DFT results

At the r²SCAN with HSE06 band edges level, the point defect Si_S in zinc-blende ZnS shows a photoluminescence linewidth at 300 K for recombination of a valence-band hole with the defect in charge state -1 of 0.35 eV.

At the DD-RSH-CAM level, Ba on Sn's site in rutile SnO2 in P42/mnm (remark: further charges may be stable) shows an E_ZPL (electron capture, initial charge 0) of 2.21 eV, a structural relaxation energy after a defect of charge 0 captures an electron of 1.21 eV, a mean phonon energy ħω for electron capture at q = 0 of 60 meV, a lower bound to the Huang-Rhys S factor for electron capture at a centre in charge state 0 of 20.3, a classical electron capture barrier for charge state 0 of 0.21 eV and a photoluminescence peak energy for radiative recombination of a conduction-band electron with the defect in charge state 0 of 1.00 eV.

According to r²SCAN+rVV10, AgInSnSe4 in I-4 has a lattice thermal conductivity along the most conductive direction at 300 K (BTE, r2SCAN) of 2.03 W/(m·K).

According to HSE, C₁₃H₁₀F₃N₃O₂ in P1̄ has a computed lowest direct bandgap of 3.29 eV and a computed band gap in the presence of spin-orbit coupling of 3.26 eV.

According to r²SCAN, Fe₂Co₃Ge in P3̄m1 has a μ_0M of 1.84 T and a spin polarization at the Fermi level of 72 %.

At the r²SCAN + spin-orbit coupling level, conduction electrons in Mg₃MoN₄ in Pmn2₁ shows a thermoelectric power (TEP) at 600 K with doping of 1e+18 per cubic centimetre of -805 uV/K, a thermoelectric power (TEP) at 600 K with doping of 1e+19 per cubic centimetre of -607 uV/K, a thermoelectric power (TEP) at 600 K with doping of 1e+20 per cubic centimetre of -408 uV/K and a thermoelectric power (TEP) at 600 K with doping of 1e+21 per cubic centimetre of -210 uV/K.

According to r²SCAN+U, the (011̄2) surface plane of ordered Mg₀.₅Hg₀.₅NiO₂ in P3̄m1 has a valence band maximum below the vacuum level of 4.94 eV.

At the r²SCAN level, Mn₅Ga₆ in C2/m shows a V/N of 15.0 Å3/atom.

At the r²SCAN level, Pd₂Zn₃In in P6/mmm shows an elastic tensor component C11 of 140 GPa, an elastic tensor component C12 of 105 GPa, an elastic tensor component C13 of 86.3 GPa, an elastic tensor component C33 of 224 GPa and an elastic tensor component C44 of 42.5 GPa.

At the r²SCAN+rVV10 level, the (100) surface plane of VBiO₃ in Pnma (film thickness 8.4 Å) shows a surface electron affinity of 3.66 eV.

According to EAM (force field), ZrTaAg8 in C2/m has a V/N of 17.8 Å3/atom.

At the r²SCAN level, the (312̄) surface plane of W₃Ni₄Pd₄ in C2/m (spin-paired calculation) shows a surface energy per unit area of 2.33 J m-2.